DFT results

We ran r²SCAN on melt-quenched amorphous Zr₈₀Cu₂₀ (remark: a learned potential made the glass; not converged) and found that its 300 K thermopower is 3.6 μV K⁻¹.